First-principles data

At the r2SCAN level, rhombohedral RbNaSi4O9 (R3, no. 146) shows a cell volume V (hexagonal axes) of 2118 Å³ and a number of atoms in the cell of 135.